Zn4O(AsO4)2 (space group P21/c), small electron polaron / DFT (r2SCAN) (remark: no self-trapped carrier was found) / trapping energy 0.00 eV
BaCuSi2P3 (space group P21/m), small electron polaron / DFT (r2SCAN) (remark: no self-trapped carrier was found) / trapping energy 0.00 eV
ZnBeTe2 (space group Pmn21), small hole polaron / r2SCAN+rVV10 (remark: no self-trapped carrier was found) / trapping energy 0.00 eV
IrSbTe (space group P213), small electron polaron / DFT (r2SCAN) (remark: no self-trapped carrier was found) / trapping energy 0.00 eV
α-V2O5 (space group Pmmn), self-trapped hole / r2SCAN+rVV10 / trapping energy 0.38 eV / level above valence band 1.26 eV / distortion energy 0.88 eV / hopping barrier 0.16 eV
chalcopyrite CuGaTe2 (space group I-42d), self-trapped electron / r2SCAN+rVV10 (remark: no self-trapped carrier was found) / trapping energy 0.00 eV
Ba2GeP2 (space group P21/c), small electron polaron / r2SCAN+rVV10 (remark: no self-trapped carrier was found) / trapping energy 0.00 eV
MgCd7O8 (space group P3m1), self-trapped hole / DFT (r2SCAN) (remark: no self-trapped carrier was found) / trapping energy 0.00 eV
Ba3Si2As4 (space group C2/c), small hole polaron / r2SCAN+rVV10 (remark: no self-trapped carrier was found) / trapping energy 0.00 eV
tetragonal barium yttrium tantalate, small electron polaron / DFT (r2SCAN) (remark: no self-trapped carrier was found) / trapping energy 0.00 eV
C16H12N2O8 (space group P-1), self-trapped electron / r2SCAN+rVV10 (remark: the carrier may be free) / trapping energy 0.18 eV / level below conduction band 0.44 eV / distortion energy 0.26 eV
Cs2NaErCl6 (space group Fm-3m), small electron polaron / r2SCAN+rVV10 / trapping energy 0.45 eV / level below conduction band 1.18 eV / distortion energy 0.73 eV